compound & symmetry & method & result \\
\hline
Sc$_{3}$IrO & #63 & DFT (r2SCAN) & unit cell volume 322.2 Å³; number of atoms in the cell 20 \\
Sr3Ta2O8 & R-3m & DFT (r2SCAN) & volume of the conventional unit cell (hexagonal axes) 617.0 Å³; number of formula units Z 3; volume per atom 15.82 Å³ \\
YLuSc$_{2}$In$_{2}$O & #63 & DFT (r2SCAN) & cell volume V (Z = 4) 617.4 Å³ \\
HfF$_{2}$I$_{2}$ & #65 & PBE+D3(BJ) & unit cell volume 309.1 Å³; number of formula units Z 2 \\
Ba$_{3}$Ga$_{3}$Si$_{2}$AsO$_{14}$ & #150 & DFT (r2SCAN) & cell volume V 313.0 Å³; number of atoms in the cell 23 \\
Li$_{2}$PbSe$_{3}$ & #44 & hybrid DFT (HSE06) & cell volume (12 atoms) 318.2 Å³ \\
Rb$_{2}$K$_{2}$Ge$_{9}$ & #107 & DFT (r2SCAN) & volume of the conventional unit cell 831.0 Å³; number of formula units Z 2; volume per atom 31.96 Å³ \\
Li$_{2}$FeF$_{4}$ & #12 & r2SCAN+U & unit cell volume 149.2 Å³; number of formula units Z 2 \\
TaNbC2 & C2/m & PET-MAD-S 1.6 (machine-learned potential) & cell volume V 269.4 Å³; number of formula units Z 6 \\
Al$_{7}$NP$_{6}$ & #119 & r2SCAN+rVV10 & conventional cell volume (Z = 2) 521.0 Å³ \\
CaNi$_{2}$Al & #194 & DFT (r2SCAN) & unit cell volume 144.0 Å³; number of atoms in the cell 8 \\
ZrMoCSn & #25 & PET-OMAD-S (machine-learned potential) & volume of the conventional unit cell (4 atoms) 75.02 Å³ \\
Ta4Os2NiPdSn4 & I-4 & PET-OMat-S+D3(BJ) (machine-learned potential) & unit-cell volume (24 atoms) 463.9 Å³ \\
InAl$_{2}$BN$_{4}$ & #156 & TPSS & unit cell volume 85.28 Å³; number of formula units Z 1; volume per atom 10.66 Å³ \\
YZnIn & P63mc & DFT (r2SCAN) & unit cell volume (Z = 2) 135.7 Å³; volume per atom 22.61 Å³ \\
SrZnSeO$_{5}$ & #15 & HISS & unit-cell volume 384.2 Å³; number of formula units Z 4 \\
hexagonal gallium monotelluride & #194 & r2SCAN+D3(BJ) & cell volume 242.6 Å³; number of formula units Z 4 \\
Au$_{2}$Cu & #194 & DFT-PBEsol & cell volume 91.94 Å³; number of atoms in the cell 6 \\
KIn(SO$_{4}$)$_{2}$ & #148 & DFT (r2SCAN) & unit cell volume (hexagonal axes, Z = 3) 491.8 Å³ \\
Rb2NbMnF6 & Fm-3m & TPSSh & cell volume V 648.2 Å³; number of atoms in the cell 40 \\
Mn$_{2}$Os$_{2}$Al & #139 & DFT (r2SCAN) & conventional cell volume (Z = 2) 135.1 Å³ \\
WMoN2 & P-3m1 & rev-vdW-DF2 & unit cell volume 161.1 Å³; number of atoms in the cell 16 \\
CrPd$_{2}$ & #69 & SevenNet-0 (machine-learned potential) & unit cell volume 169.6 Å³; number of formula units Z 4 \\
Cd$_{2}$C & #225 & DFT-PBEsol & unit-cell volume (12 atoms) 194.2 Å³; volume per atom 16.18 Å³ \\